Simulation summary

HSE06 gives Cu₂HgZrS₂Te₂ [C2, monoclinic] a shortest center-to-vertex distance in the S coordination polyhedron of 2.330 Å and a distance from S to its farthest first-shell neighbor of 2.646 Å. r2SCAN predicts that Ba6S5Te [C2/m] has a shortest center-to-vertex distance in the S coordination polyhedron of 3.129 Å and a distance from S to its farthest first-shell neighbor of 3.306 Å.